KRbU₂O₆ (Fm3̄m), +3% uniaxial deformation along [111] | HLE16 | largest spin moment on one atom 1.421 μB | median energy of the optical transitions 4.144 eV
VSSe (P3m1) | HISS | largest spin moment on one atom 1.396 μB